r2SCAN+D4 run on defect chalcopyrite CdGa₂Se₄ finished: volume of the conventional unit cell = 358.8 Å³, number of atoms in the cell = 14
r2SCAN run on KScW2O8 (P-3m1) finished: unit cell volume (Z = 1) = 209.2 Å³
r2SCAN run on AlVTa2O8 (I-4) finished: volume of the conventional unit cell = 236.9 Å³, number of atoms in the cell = 24, volume per atom = 9.872 Å³
r2SCAN run on YAgO (P4/nmm) finished: volume of the unit cell = 110.2 Å³, number of atoms in the cell = 6, volume per atom = 18.37 Å³
r2SCAN run on Tc-Fe-Al compound TcFeAl (I4mm, No. 107) finished: unit-cell volume (6 atoms) = 78.60 Å³, volume per atom = 13.10 Å³
PBE run on Mn-Rh-Ni compound Mn₂Rh₃Ni₃ (P4̄m2, No. 115) finished: unit cell volume = 100.2 Å³, number of formula units Z = 1, volume per atom = 12.53 Å³
r2SCAN+SOC run on Ta-V-Nb-Ru compound TaVNbRu (Imma, No. 74) finished: unit cell volume = 249.1 Å³, number of atoms in the cell = 16, volume per atom = 15.57 Å³
PBEsol run on Sc₂GeS (P6₃/mmc, No. 194) finished: cell volume V (Z = 2) = 151.4 Å³
r2SCAN+U run on TiP₃O₉ (Cc, No. 9) finished: volume of the unit cell = 669.8 Å³, number of formula units Z = 4
PBEsol run on Mg-Nb-Pd compound Mg₂NbPd₃ (P4/mmm, No. 123) finished: unit cell volume (6 atoms) = 93.12 Å³
r2SCAN run on Co₂Ni₃Zn₂Ga₂Ge₂ (Immm, No. 71) finished: cell volume V = 279.2 Å³, number of atoms in the cell = 22
LDA run on NaAl2NbO6 (P4mm) (remark: doubtful: it relaxed to a cell whose proportions differ from the given one's by over 8%) finished: cell volume (10 atoms) = 117.3 Å³
PBEsol run on NaLiV₂Se₄ (sodium lithium vanadium selenide) (P2/m, No. 10) finished: cell volume V = 153.8 Å³, number of formula units Z = 1
HSE06 run on Ag₃AsS₄ (I4̄2m, No. 121) finished: cell volume = 369.8 Å³, number of formula units Z = 2
PBEsol run on Bi₂Se₃ (bismuth selenide) (R3̄m, No. 166) finished: conventional cell volume (hexagonal axes) = 397.2 Å³, number of formula units Z = 3
r2SCAN+rVV10 run on Nb-Ni compound NbNi₃ (P6₃/mmc, No. 194) finished: volume of the conventional unit cell = 95.39 Å³, number of formula units Z = 2, volume per atom = 11.92 Å³